| compound | space group | method | result |
|---|---|---|---|
| monoclinic NiCo2Se4 | C2/m | DFT (r2SCAN) | cell volume V 233.5 Å³; number of formula units Z 2; volume per atom 16.68 Å³ |
| Ta₂HfW₂C₅ | C2/m, #12 | DFT (LDA) | cell volume V (Z = 2) 213.8 Å³ |
| pyrochlore Y₂Hf₂O₇ | - | r2SCAN+D3(BJ) | cell volume V 1135 Å³; number of formula units Z 8 |
| Zr2SBr2 | R-3m | r2SCAN+D4 | cell volume V (hexagonal axes, 15 atoms) 333.8 Å³ |
| PtCu₂Al | Fm-3m, #225 | DFT-PBEsol | cell volume V 207.6 Å³; number of formula units Z 4 |
| Pd₃Cu₅ | Cmmm, #65 | SevenNet-0 (machine-learned potential) | cell volume V (16 atoms) 214.1 Å³ |
| BiSb₃P₄Te₄ | P1, #1 | MACE-MPA-0+D3(BJ) (machine-learned potential) | cell volume V 338.4 Å³; number of formula units Z 1; volume per atom 28.20 Å³ |
| Ta | Fm-3m, #225 | DFT-PBE | cell volume V (4 atoms) 75.43 Å³ |
| Be₃Al₂C₃ | P6₃/mmc, #194 | DFT (r2SCAN) | cell volume V 141.6 Å³; number of atoms in the cell 16; volume per atom 8.850 Å³ |
| ordered Ga₀.₇₅Al₀.₂₅N | Pm, #6 | DFT (LDA) | cell volume V (8 atoms) 86.72 Å³ |
| Cu₄InGa₃O₈ | P-3m1, #164 | SevenNet-l3i5 (machine-learned potential) | cell volume V 192.8 Å³; number of atoms in the cell 16 |
| InGaAl4Sb4P2 | Cm | PET-OMAD-S (machine-learned potential) | cell volume V (Z = 2) 639.9 Å³; volume per atom 26.66 Å³ |
| Ti₆CoNi₂Pd₃ | Cmmm, #65 | HSE12 | cell volume V (Z = 2) 338.6 Å³ |
| BaCa₂MgCl₈ | P2/m, #10 | r2SCAN+rVV10 | cell volume V (12 atoms) 334.3 Å³ |
| MgAg₂SnS₄ | I-42m, #121 | WC | cell volume V (16 atoms) 379.6 Å³; volume per atom 23.72 Å³ |
| CoAlSi | Pnma, #62 | DFT (r2SCAN) | cell volume V (12 atoms) 143.6 Å³ |